First-principles data

r2SCAN predicts that monoclinic CaBi2O4 in C2/c has a unit cell volume of 1978 Å³, a number of atoms in the cell of 112 and a volume per atom of 17.66 Å³.
r2SCAN gives InAl4P5 in R3m a conventional cell volume (hexagonal axes) of 645.7 Å³ and a number of formula units Z of 3.